Within r²SCAN+SOC, free holes in Na2MgAlF7 weberite (remark: The holes are so heavy that they may hop rather than move in bands, which the calculation assumes) is found to have a Seebeck coefficient at 900 K and a carrier concentration of 1e+18 cm⁻³ of 892 μV K⁻¹, a Seebeck coefficient at 900 K and a carrier concentration of 1e+19 cm⁻³ of 694 μV K⁻¹, a Seebeck coefficient at 900 K and a carrier concentration of 1e+20 cm⁻³ of 496 μV K⁻¹ and a Seebeck coefficient at 900 K and a carrier concentration of 1e+21 cm⁻³ of 298 μV K⁻¹.

Free holes in Hg5 Se1 Te4 (R3m) was studied in HSE06+SOC, where its Seebeck coefficient at 900 K and a carrier concentration of 1e+18 cm⁻³ equals -40 μV K⁻¹ and its Seebeck coefficient at 900 K and a carrier concentration of 1e+20 cm⁻³ equals 143 μV K⁻¹.

Electrons in the conduction band of Ba1 Ca1 O2 (Pnma) was studied in r²SCAN+SOC, where its Seebeck coefficient at 900 K and a carrier concentration of 1e+18 cm⁻³ equals -611 μV K⁻¹, its Seebeck coefficient at 900 K and a carrier concentration of 1e+19 cm⁻³ equals -414 μV K⁻¹, its Seebeck coefficient at 900 K and a carrier concentration of 1e+20 cm⁻³ equals -224 μV K⁻¹ and its Seebeck coefficient at 900 K and a carrier concentration of 1e+21 cm⁻³ equals -100 μV K⁻¹.

Within r²SCAN+SOC, free holes in Al2 Hf1 O5 (Cmcm) is found to have a Seebeck coefficient at 900 K and a carrier concentration of 1e+18 cm⁻³ of 801 μV K⁻¹, a Seebeck coefficient at 900 K and a carrier concentration of 1e+19 cm⁻³ of 602 μV K⁻¹, a Seebeck coefficient at 900 K and a carrier concentration of 1e+20 cm⁻³ of 406 μV K⁻¹ and a Seebeck coefficient at 900 K and a carrier concentration of 1e+21 cm⁻³ of 220 μV K⁻¹.